[PBEsol+SOC] FePdAl2 (space group P4/mmm): density of states within about 0.2 eV of the Fermi energy = 0.296 states/eV per atom
[r2SCAN+SOC] TlFeSe2 (100) (space group C2/m), 10.3 Å slab (remark: not the ground state; doubtful): density of states within about 0.2 eV of the Fermi energy = 0.776 states/eV per atom